Simulation summary

Formula & Space group & Method & Refractive index extrapolated to infinite wavelength & ion-clamped dielectric constant & Index of refraction at 589 nm & Birefringence in the long-wavelength limit & Birefringence Δn at 589 nm & Photon energy hν at the 1 per micron onset of direct absorption [eV] \\
\hline
MgMnV5O12 & P1, #1 & r2SCAN+U shifted to the HSE06 gap & 2.34 & 5.48 & 2.63 & 0.273 & 0.725 & 1.86 \\